Simulation summary

r2SCAN+U predicts that trigonal MoTaTiO6 (space group P-31m) has a cell volume V (18 atoms) of 201.4 Å³ and a volume per atom of 11.19 Å³. r2SCAN+rVV10 predicts that orthorhombic RbClO4 has a cell volume V of 384.0 Å³ and a number of formula units Z of 4. PBEsol gives monoclinic Hf3Ba2S8 (space group C2/m) a cell volume V of 685.2 Å³, a number of formula units Z of 2 and a volume per atom of 26.35 Å³. vdW-DF2 gives Ca3Cr2Si3O12 (space group Ia-3d) a cell volume V (160 atoms) of 1835 Å³.